Computed values

HSE06 gives Ga3AlN4 [Pm] a minimum vertical separation between the two lowest conduction bands near the CBM (HSE06, up to 5 eV) of 2.34 eV.